Computed values

[r2SCAN+rVV10] P-3m1 Mg(OH)2(0001) on Pm-3m FeCo(110) (remark: this method missed its lab check): total (electronic + ionic) out-of-plane dielectric constant of the film = 4.17
[r2SCAN+rVV10] monoclinic Ta₂O₅(100)/cubic Pt(111) junction (remark: this method missed its lab check): total (electronic + ionic) out-of-plane dielectric constant of the film = 28.2
[r2SCAN+rVV10] P41212 SiO2(101) on P-6m2 WN(0001) (remark: this method missed its lab check): total (electronic + ionic) out-of-plane dielectric constant of the film = 4.08